{"compound": "amorphous Pd36Zr29Ti20Mg15 alloy", "method": "r2SCAN", "remark": "a learned potential made the glass", "density [g cm⁻³]": 7.060, "average number of nearest neighbors per atom": 12.3, "mean bond length ⟨d⟩ [Å]": 2.966, "E_form [eV per atom]": -0.380}
{"compound": "Ni6OF11", "space_group": "Cm", "method": "r2SCAN+U", "antiferromagnetic-to-paramagnetic transition temperature [K]": 54, "molecular-field ordering temperature [K]": 225, "paramagnetic Curie–Weiss temperature [K]": 35, "spin-wave bandwidth [meV]": 76, "largest spin-wave velocity [km s⁻¹]": 4.8, "minimum spin-wave velocity [km s⁻¹]": 1.6}
{"compound": "C12H10O4", "space_group": "P-1, #2", "method": "r2SCAN+rVV10 shifted to the HSE06 gap", "direct optical absorption onset E_onset at 1 μm⁻¹ [eV]": 3.20, "calculated optical absorption onset relative to Eg [eV]": 0.14, "direct optical absorption onset E_onset at 10 μm⁻¹ [eV]": 3.30, "589 nm absorption coefficient due to k-conserving transitions [per μm]": 0.00, "maximum theoretical PV efficiency for a 0.5-micrometer-thick absorber (direct absorption only) [%]": 2.7}
{"compound": "K3CuNi2F9", "space_group": "C2/m", "method": "r2SCAN+U", "electron density-of-states effective mass [m_0]": 4.7, "effective DOS Nc (T = 300 K) [cm⁻³]": 2.5e+20, "energy difference from the first conduction band to the next with the same spin [eV]": 2.57, "effective hole mass [m_0]": 29, "hole density-of-states effective mass [m_0]": 14, "VB effective density of states at 300 K [cm⁻³]": 1.4e+21}
{"compound": "Ga4Sc3", "space_group": "I4/mmm, #139", "method": "r2SCAN", "N_3d(EF) of Sc in states/(eV·Sc atom)": 0.96, "N_4s(EF) of Ga in states/(eV·Ga atom)": 0.022, "N_4p(EF) of Ga in states/(eV·Ga atom)": 0.26}
{"compound": "Cl8CrGa2", "space_group": "C2/m, #12", "method": "r2SCAN+U+rVV10", "conduction-band effective mass [m_0]": 36.00}
{"compound": "F5HfRb", "space_group": "Cmce, #64", "system": "self-trapped hole (STH)", "method": "r2SCAN", "trapping energy [eV]": 2.23, "Et − Ev [eV]": 5.47, "lattice distortion energy [eV]": 3.24}
{"compound": "CaGaIrO6", "space_group": "P-31c, #163", "method": "HSE06", "magnitude of the largest Ir magnetic moment within atomic spheres [μ_B]": 0.82, "magnitude of the largest O magnetic moment within atomic spheres [μ_B]": 0.25}
{"compound": "Ag2MnF6", "space_group": "C2/m", "method": "HSE06", "calculated minimum vertical gap between the valence and conduction bands [eV]": 2.93}
{"compound": "SrCa2WN4", "space_group": "Pmn21", "system": "at 600 K", "method": "r2SCAN", "frequency ω at which the normalized cumulative κL of 100 nm grains reaches 50% [1/cm]": 61, "frequency ω at which the normalized cumulative κL of 100 nm grains reaches 90% [1/cm]": 178}
{"compound": "AsReS", "space_group": "Pmn21, #31", "method": "HSE06", "calculated band gap [eV]": 0.00}
{"compound": "InP (110) on top of RbErS2 (10-14)", "method": "r2SCAN+rVV10 with HSE06 band edges", "remark": "4f levels left out", "valence-band edge of InP above that of RbErS2 [eV]": 0.833, "conduction-band edge of InP above that of RbErS2 [eV]": -0.948}
{"compound": "Cu8Rh", "space_group": "I4/mmm, #139", "method": "r2SCAN", "11 component of the elastic stiffness tensor in Voigt notation [GPa]": 282, "12 component of the elastic stiffness tensor in Voigt notation [GPa]": 90.6, "13 component of the elastic stiffness tensor in Voigt notation [GPa]": 153, "33 component of the elastic stiffness tensor in Voigt notation [GPa]": 213, "44 component of the elastic stiffness tensor in Voigt notation [GPa]": 86.5, "66 component of the elastic stiffness tensor in Voigt notation [GPa]": 23.7}
{"compound": "MgTaCu4", "space_group": "F-43m", "system": "+1.5% biaxial strain in the (001) plane", "method": "SCAN+rVV10", "calculated band gap [eV]": 0.00}
{"compound": "BaCa3Zn2N2As2", "space_group": "Pm", "method": "PET-OMat-S (machine-learned potential)", "G_VRH [GPa]": 29.41, "Young's modulus (Voigt–Reuss–Hill average) [GPa]": 74.53, "Poisson's ratio (Voigt–Reuss–Hill average)": 0.267, "longitudinal wave speed cL in a polycrystal [km s⁻¹]": 4.644, "polycrystalline transverse sound velocity [km s⁻¹]": 2.617, "Debye temperature from elastic wave velocities [K]": 309.8}
{"compound": "ordered In0.6Al0.4As0.2Sb0.8", "space_group": "R3m, #160", "method": "SevenNet-0 (machine-learned potential)", "remark": "without LO-TO splitting", "top zone-centre optical mode [1/cm]": 299}